Zr₂Co₃Ni₃ intermetallic [Pmmm]; PBEsol+DMFT; Sommerfeld coefficient γ 51.856 mJ/(mol K²)
YAu₇Ga₅ intermetallic [Imm2]; r2SCAN; E above hull 97 meV atom⁻¹; crystal binding energy relative to isolated atoms 3.54 eV/atom; electronic density of states at the Fermi level N(EF) 0.21 per eV per atom; unrenormalised electronic heat capacity coefficient 6.5 mJ/(mol K²); theoretical density 12.97 g/cm3; heat of formation with spin-orbit effects included -0.297 eV/atom
YRh2Zn3 [P6/mmm]; PBEsol+DMFT; Sommerfeld coefficient γ 7.146 mJ/(mol K²)
Pd₂Au₃Bi₄ intermetallic [C2/m]; r2SCAN; E above hull 90 meV atom⁻¹; crystal binding energy relative to isolated atoms 3.14 eV/atom; electronic density of states at the Fermi level N(EF) 0.38 per eV per atom; unrenormalised electronic heat capacity coefficient 8.10 mJ/(mol K²); theoretical density 13.04 g/cm3; heat of formation with spin-orbit effects included -0.019 eV/atom